Computed values

| Compound | Symmetry | Functional | Remark | Magnetic moment [μB/formula unit] |
|---|---|---|---|---|
| LiScSi | #189 | r2SCAN | - | 0.00 |
| MnGaNbO₆ | #102 | r²SCAN+U | - | 0.00 |
| Pt₇Ni₄ | #2 | PBEsol+SOC | - | 4.11 |
| Na₃ZnMnO₅ | #4 | r2SCAN | the magnetic order is undecided | 0.00 |
| CoFe | #65 | PBE | - | 4.31 |
| Ba₄Ca₈H₂₁F₃ | #150 | r2SCAN | - | 0.00 |
| Ca₃Ga₃As₄ | #164 | r2SCAN | - | 0.00 |
| BiSeI | P3m1 | r2SCAN | - | 0.00 |
| Heusler Ni2MnSb | Fm-3m | WC | - | 4.00 |
| half-Heusler TbNiSb | #216 | r2SCAN | 4f moments left out | 0.00 |
| TiCoNiAl | #216 | OFR2 | - | 1.68 |
| C₁₀H₆Br₂Cl₂CuF₂N₂ | #14 | r²SCAN+rVV10 | - | 1.0 |
| AgCu2MnSe4 | P1 | r2SCAN | another spin order may be lower | 2.13 |
| NbMnPt2 | I4/mmm | PBEsol | not the ground state | 2.64 |
| BaNbV₂O₈ | #164 | r²SCAN+U | - | 1.00 |
| CoRe2O8 | P-3m1 | LDA | - | 3.00 |
| Ac₃PbC | #221 | r2SCAN | - | 0.00 |
| Sr₅Ge₂N₆ | #15 | HSE06 | - | 0.00 |
| Al(OH)F₂ | #141 | PBE | - | 0.00 |
| CaMg₇Hg₈O₁₆ | #12 | B3LYP | - | 0.00 |
| RbSc(SeO₃)₂ | #186 | r2SCAN | - | 0.00 |
| Fe₂PtCo | #139 | PBE | - | 7.14 |
| TmZnSn | P63/mmc | HSE06 | doubtful: the cells may be in different spin or electronic states, so their differences needn't come from the stated change; another spin order may be lower | 1.01 |
| Hg₁₁ZnS₁₂ | #1 | r2SCAN | - | 0.00 |